Calculated properties

When CaGe2Ni2Sc (P-3m1, #164) is calculated with DFT (r2SCAN), the mean Bader charge (Ca) is 1.42 e, the mean Bader charge (Sc) is 1.54 e, the mean Bader charge (Ni) is -0.63 e and the mean Bader charge (Ge) is -0.85 e.
When Co3Ir3Ti2 (Pmmm, #47) is calculated with DFT (r2SCAN), the states at the Fermi level is 0.65 per eV per atom.
We ran DFT (r2SCAN) on AcK2O12Pu3 (R-3m, #166) and found that its nearest neighbours (Pu–O) is 1.83 Å, its nearest neighbours (K–O) is 2.68 Å and its nearest neighbours (Ac–O) is 2.74 Å.
When In2Sc5Te2 (Cmce, #64) is calculated with DFT (r2SCAN), the field gradient Vzz (In) is 7.88 ×10²¹ V/m², the field gradient's asymmetry (In) is 0.00, the quadrupole coupling size (In) is 147 MHz, the highest NQR line (In) is 24.5 MHz, the field gradient Vzz (Te) is 2.94 ×10²¹ V/m² and the field gradient's asymmetry (Te) is 0.62.